Simulation summary

compound	space group	theory	result
Cd3Pb5O8	Cm	GGA-PBEsol	unit cell volume 551.9 Å³; number of atoms in the cell 32
CdSn2As2	R-3m	rev-vdW-DF2	unit cell volume (hexagonal axes) 374.0 Å³; number of atoms in the cell 15
BaPtGe	P213	r²SCAN	unit cell volume (Z = 4) 313.1 Å³
Sr2CaPd8Pt	R-3m	r²SCAN	unit cell volume (hexagonal axes, 36 atoms) 683.6 Å³; volume per atom 18.99 Å³
Ca5Ge2Po2	I41/acd	r²SCAN	unit cell volume (72 atoms) 2106 Å³; volume per atom 29.25 Å³
Ti2PtGa	P4/mmm	r²SCAN	unit cell volume 63.20 Å³; number of atoms in the cell 4
BaCaZrHfO6	F-43m	optB88-vdW	unit cell volume (40 atoms) 574.4 Å³; volume per atom 14.36 Å³
Ti2TaIn	P4/mmm	r²SCAN	unit cell volume 73.04 Å³; number of formula units Z 1; volume per atom 18.26 Å³
BaCaHf2O6	P4/mmm	MACE-MPA-0 (machine-learned potential)	unit cell volume (10 atoms) 143.2 Å³; volume per atom 14.32 Å³
CdHg2TeSSe	P21	r²SCAN	unit cell volume (12 atoms) 359.2 Å³; volume per atom 29.93 Å³
AgGaP2S6	P312	r2SCAN+rVV10	unit cell volume (Z = 2) 409.0 Å³
TlBiS2 (thallium bismuth sulfide)	R-3m	HSEsol	unit cell volume (hexagonal axes, Z = 3) 314.6 Å³
Ce4Tm11S22	C2/m	r²SCAN	unit cell volume 1718 Å³; number of formula units Z 2; volume per atom 23.21 Å³
Ta3NbW2	P4/mmm	r2SCAN+SOC	unit cell volume 103.3 Å³; number of formula units Z 1
KCrH3	Pm-3m	GGA-PBE	unit cell volume 59.33 Å³; number of formula units Z 1; volume per atom 11.87 Å³
germanium-I	-	GFN1-xTB (tight binding)	unit cell volume 195.1 Å³; number of atoms in the cell 8